First-principles data

Nb<sub>12</sub>RuAu<sub>3</sub> (Pmmm, orthorhombic) by r²SCAN → spectral extent of optical hyperbolicity 0.00 eV, average interband ε₂ between 800 and 2500 nm 73
Sc<sub>2</sub>Rh<sub>3</sub>Si (R-3m, rhombohedral) by r²SCAN → spectral extent of optical hyperbolicity 0.00 eV, average interband ε₂ between 800 and 2500 nm 36
Ba<sub>2</sub>Zn<sub>5</sub>Al<sub>3</sub> (P-4m2, tetragonal) by r²SCAN → spectral extent of optical hyperbolicity 0.00 eV, average interband ε₂ between 800 and 2500 nm 33
Ca<sub>2</sub>Au<sub>4</sub>Zn<sub>3</sub>Ge (P-4m2, tetragonal) by r²SCAN → spectral extent of optical hyperbolicity 0.00 eV, average interband ε₂ between 800 and 2500 nm 52
Li2CuP (P63/mmc) by r²SCAN → spectral extent of optical hyperbolicity 0.12 eV, average interband ε₂ between 800 and 2500 nm 0.07
YMg<sub>4</sub>Zn<sub>2</sub> (Cmmm, orthorhombic) by r²SCAN → spectral extent of optical hyperbolicity 0.00 eV, average interband ε₂ between 800 and 2500 nm 36
LaPt2As2 (I4/mmm) by r²SCAN → spectral extent of optical hyperbolicity 0.00 eV, average interband ε₂ between 800 and 2500 nm 23
Ag<sub>6</sub>ZnIn (R-3, rhombohedral) by r²SCAN → spectral extent of optical hyperbolicity 0.00 eV, average interband ε₂ between 800 and 2500 nm 23
CuAl (P4/nmm) by r²SCAN → spectral extent of optical hyperbolicity 0.00 eV, average interband ε₂ between 800 and 2500 nm 39
Sr<sub>5</sub>AgGa<sub>2</sub> (I4/mcm, tetragonal) by r²SCAN → spectral extent of optical hyperbolicity 0.00 eV, average interband ε₂ between 800 and 2500 nm 30
LaCu<sub>2</sub>Ga<sub>2</sub> (I4/mmm, tetragonal) by r²SCAN → spectral extent of optical hyperbolicity 0.00 eV, average interband ε₂ between 800 and 2500 nm 29
Ba<sub>2</sub>Ag<sub>3</sub>Au<sub>4</sub>In (P-4m2, tetragonal) by r²SCAN → spectral extent of optical hyperbolicity 0.00 eV, average interband ε₂ between 800 and 2500 nm 30